crystal  space group  method  remark  result
Pr$_2$MgPdO$_6$ (praseodymium magnesium palladium oxide)  P2$_1$/c  DFT-r2SCAN  -  unit cell volume (20 atoms) 244.2 Å³
NaLiReI$_6$ (sodium lithium rhenium iodide)  P312  r2SCAN+rVV10  not the ground state  unit cell volume (Z = 1) 315.1 Å³; volume per atom 35.02 Å³
Ca-Cu-Au compound Ca$_2$CuAu$_2$  Immm  DFT-r2SCAN  -  unit-cell volume 221.7 Å³; number of atoms in the cell 10; volume per atom 22.17 Å³
LaCuZnP$_2$ (lanthanum copper zinc phosphide)  P3m1  DFT-r2SCAN  -  cell volume (5 atoms) 96.70 Å³
In4NSb3  Amm2  HSE12+SOC  -  volume of the unit cell (16 atoms) 464.0 Å³
Ca-La-Zn-In compound CaLaZnIn  F-43m  MACE-MPA-0 (machine-learned potential)  -  unit cell volume 444.1 Å³; number of atoms in the cell 16; volume per atom 27.76 Å³
Pr$_2$ZnSb$_4$ (praseodymium zinc antimonide)  P-4m2  DFT-r2SCAN  -  unit cell volume 197.3 Å³; number of atoms in the cell 7; volume per atom 28.18 Å³
Zn$_4$Hg$_5$S$_3$Te$_6$  P1  PET-OMat-S (machine-learned potential)  -  volume of the conventional unit cell (18 atoms) 542.7 Å³
Zr-Co-Cu compound Zr$_4$CoCu  Cmmm  DFT-HSE06  -  unit cell volume 224.0 Å³; number of atoms in the cell 12
Ti$_4$C$_3$N  Pm-3m  SevenNet-l3i5 (machine-learned potential)  -  cell volume V (8 atoms) 80.83 Å³
Ca3V2O8  C2/m  DFT-r2SCAN  -  unit cell volume (Z = 2) 337.8 Å³
ordered MgGe$_{0.5}$Sn$_{0.25}$Si$_{0.25}$N$_2$  P1  DFT-PBE  -  volume of the unit cell (16 atoms) 196.3 Å³; volume per atom 12.27 Å³
Ta-Mo compound TaMo$_2$  P-3m1  PET-OMat-S (machine-learned potential)  -  volume of the conventional unit cell (Z = 1) 49.52 Å³
Nb$_3$MoN$_4$ (niobium molybdenum nitride)  P-6m2  DFT-r2SCAN  -  unit cell volume 84.00 Å³; number of formula units Z 1
Ru4As6BiP  Cm  DFT-r2SCAN  -  unit cell volume (Z = 2) 417.4 Å³
AcMnGe (actinium manganese germanide)  I4$_1$md  DFT-r2SCAN  -  volume of the conventional unit cell (12 atoms) 311.8 Å³